First-principles data

## amorphous InGaZnO4, Ni on Zn's site, mean over sites
HSE06 results
remark: this method missed its lab check; a learned potential made the glass; only 3 of 6 sites gave a value
E_t − E_V, vertical transition +2 → +1: 1.36 eV
+2 → +1 charge transition level below the conduction band bottom, atoms fixed in the relaxed structure of charge state +2: 1.34 eV

## hexagonal Cm(CO3)F (P-62m, No. 189)
r2SCAN results
Cm 6d orbital occupancy per atom: 1.0
centre of the filled Cm 6d band with respect to the valence band maximum: -4.40 eV
Cm 5f orbital occupancy per atom: 7.1
centre of the filled Cm 5f band with respect to the valence band maximum: -0.94 eV
C 2p electron count per atom (filled states): 1.4
occupied C 2p band center relative to the valence band maximum: -6.22 eV

## monoclinic Li4SeO5 (C2/c, No. 15), Li_i
r²SCAN with HSE06 band edges results
remark: further charges may be stable
zero-phonon energy for hole capture at a centre of charge 0: 3.60 eV
reorganization energy for hole capture by the q = 0 defect: 1.96 eV
mean energy of the phonons coupled to hole capture by a centre of charge 0: 65 meV
Huang–Rhys factor S (lower bound, hole capture, q = 0): 30.2
classical nonradiative hole-trapping barrier (defect charge 0 before capture): 0.34 eV
emission maximum assuming radiative hole capture by a center of charge 0: 1.64 eV

## tetragonal CoRh4Ni2Cu (P4mm, No. 99)
PBEsol results
bulk modulus B: 241 GPa

## hexagonal Lu5Ge3 (P6_3/mcm, No. 193)
r2SCAN results
real part of the dielectric function at 633 nm: 9.9
imaginary dielectric function ε_2(633 nm): 21

## melt-quenched amorphous Bi0.5La0.5O1.5
r²SCAN+rVV10 results
remark: a learned potential made the glass
dens.: 7.163 g/cm3
Young modulus: 50.1 GPa
mean cationic coordination number ⟨CN⟩: 5.52
mean bond length: 2.364 Å
formation energy per atom: -2.48 eV per atom

## orthorhombic Ti2CoNiSi2(010) surface (Pmc2_1, No. 26), 20.7 Å slab
r2SCAN results
work function Φ: 3.68 eV

## orthorhombic TiZn6Al (Cmmm, No. 65)
r2SCAN results
shear modulus: 47.0 GPa
Young modulus: 121 GPa
negative ratio of transverse to axial strain: 0.29
crystallographic density D_x: 6.58 g/cm3
modulus of hydrostatic compression: 94.9 GPa
A^U: 1.6

## triclinic C16H15N3 (P-1, No. 2)
r²SCAN+rVV10 results
energy above the hull (EAH): 169 meV/atom
cohesive energy: 5.10 eV per atom
crystallographic density D_x: 1.39 g/cm3

## monoclinic Sc6Si2AsSe3 (C2/m, No. 12)
r2SCAN results
Sc 3d electron count per atom (filled states): 1.8
mean energy of the filled scandium 3d states measured from the Fermi level: -2.79 eV
Si 3p electron count per atom (filled states): 3.4
mean energy of the filled silicon 3p states measured from the Fermi level: -1.96 eV
As 4s electron count per atom (filled states): 1.6
mean energy of the filled arsenic 4s states measured from the Fermi level: -11.39 eV

## rhombohedral Ba4TiRu3O12(01-12) surface (R-3m, No. 166), outermost layer BaO, subsurface BaO2
r2SCAN results
outward relaxation of surface O atoms relative to the slab center: -0.13 Å
outward relaxation of surface Ba atoms relative to the slab center: -0.18 Å

## orthorhombic Sr3Zn8 (Immm, No. 71)
r2SCAN results
bare intraband plasma frequency ħω_p: 4.76 eV
smallest principal Drude plasma energy ħω_p: 3.85 eV
lowest plasmon energy ħω_pl: 10.49 eV
LSPR quality factor −ε′/ε″ (λ = 633 nm): 1.5
total solar absorptance of an opaque surface: 26 %
daylight transmission at 10 nm thickness: 40 %

## monoclinic Ca2MgRhO6 (C2/m, No. 12)
r2SCAN results
Rh 4d electron count per atom (filled states): 6.4
occupied Rh 4d band center relative to the valence band maximum: -4.92 eV
O 2p electron count per atom (filled states): 5.1
occupied O 2p band center relative to the valence band maximum: -2.21 eV

## rhombohedral SbSeCl (R-3m, No. 166), nanosheet, 3 monolayers
r²SCAN+D4 results
cleavage energy E_cl: 0.21 J/m²

## cubic Sc4Sb3Se (Pm-3m, No. 221)
TPSS results
enthalpy of formation: -1.17 eV per atom

## LaRh3 (R-3m)
r2SCAN results
ε″ (interband, 0.5 eV): 83
ε″ (interband, 0.75 eV): 59
ε″ (interband, 1 eV): 49
ε″ (interband, 1.25 eV): 47
ε″ (interband, 1.5 eV): 44
ε″ (interband, 2 eV): 29

## monoclinic Hf2Ti2C3 (C2/m, No. 12)
r2SCAN results
mean Bader charge on hafnium atoms: 1.73 e
mean Bader charge on titanium atoms: 1.48 e
mean Bader charge on carbon atoms: -2.14 e

## tetragonal CaYPd5Ge2 (P4/mmm, No. 123)
r2SCAN results
ε″ (interband, 3 eV): 10
ε″ (interband, 5 eV): 5.5

## hexagonal Ti3NbMn3(10-13) surface (P-6m2, No. 187)
r2SCAN results
γ_surf: 2.21 J/m²

## La2Pt2In (Cmmm)
r2SCAN results
free-carrier plasma frequency: 3.55 eV
Fermi velocity v_F (rms): 4.49 ×10⁵ m/s
product of electrical resistivity ρ and carrier mean free path λ: 19.6 ×10⁻¹⁶ Ω m²
ω_p,min: 3.12 eV
maximum plasma frequency: 4.07 eV
ρλ product along the best axis: 16.1 ×10⁻¹⁶ Ω m²

## trigonal Co2UN2 (P-3m1, No. 164)
r2SCAN results
remark: the magnetic order is undecided
magnetic moment per atom: 0.40 μB per atom

## rhombohedral KMgP3O9 (R3, No. 146)
r2SCAN results
d_NN(P–O): 1.48 Å
d_NN(Mg–O): 2.06 Å
d_NN(K–O): 2.80 Å

## monoclinic InGa2P2Sb (Cm, No. 8)
r2SCAN results
V/N: 24.9 Å³/atom

## monoclinic ordered Cs0.5Rb0.5SbSe2 (C2, No. 5)
r²SCAN+rVV10 results
electron DOS mass m_de: 1.2 mₑ
N_C (300 K): 3.3e+19 cm⁻³
energy separation to the next conduction band: 0.06 eV
hole effective mass m_p*: 3.3 mₑ
density of states effective mass of holes: 3.6 mₑ
N_V (300 K): 1.7e+20 cm⁻³

## orthorhombic Rh2Pt (Immm, No. 71)
r2SCAN results
rhodium electric field gradient (V_zz): -0.33 ×10²¹ V/m²

## tetragonal MnCo3Ga4 (P4/mmm, No. 123)
r2SCAN results
ε″ (interband, 3 eV): 11
ε″ (interband, 5 eV): 10

## monoclinic La2PN (P2/c, No. 13)
r2SCAN results
Bader volume averaged over La sites: 22.8 Å³
Bader volume averaged over P sites: 32.8 Å³
Bader volume averaged over N sites: 19.8 Å³

## Sc2CoIr (P4/mmm)
r2SCAN results
V/N: 16.1 Å³/atom

## tetragonal ordered Cs0.5Rb0.5CdSb (P4mm, No. 99)
r²SCAN+rVV10 results
calculated electronic band gap: 0.00 eV

## orthorhombic Ca2HfO4 (Pbca, No. 61)
r2SCAN results
high-frequency edge of the phonon DOS: 758 cm⁻¹
average phonon wavenumber: 316 cm⁻¹
Debye temperature from the mean phonon frequency: 606 K
largest phonon band gap: 53 cm⁻¹
zero-point energy: 58.7 meV/atom
specific heat at constant volume at 298 K: 0.437 J g⁻¹ K⁻¹

## hexagonal ScMn6As4 (P-6m2, No. 187)
r2SCAN results
calculated electronic band gap: 0.00 eV

## rhombohedral ordered SrS0.5Se0.5 (R-3m, No. 166)
PBEsol results
V/N: 28.2 Å³/atom